{"formula": "LaPd3PtB", "sg": "P6/mmm", "xc": "r²SCAN", "mean Bader basin volume (La) [Å³]": 20.5, "mean Bader basin volume (Pd) [Å³]": 16.8, "mean Bader basin volume (Pt) [Å³]": 20.9, "mean Bader basin volume (B) [Å³]": 7.4}
{"formula": "Co2InBr8", "sg": "C2/m", "xc": "r2SCAN+U+rVV10", "mean Bader basin volume (Co) [Å³]": 13.5, "mean Bader basin volume (In) [Å³]": 15.4, "mean Bader basin volume (Br) [Å³]": 35.2}